Task: estimate the GGA-PBEsol result for In₃AlAs₂Sb₂ (#156).
Answer: unit cell volume (8 atoms) 239.0 Å³

Task: estimate the r²SCAN result for Ni₅CuAl₄ (#123).
Answer: unit cell volume (Z = 1) 115.5 Å³